DFT results

HfNbCSn in P63mc
functional: MACE-MPA-0 (machine-learned potential)
volume: 16.8 Å³ per atom